DFT results

wurtzite aluminum arsenide; r2SCAN; incompressibility: 76 GPa; vs observed: AlAs (cubic, F-43m): bulk modulus = 78 GPa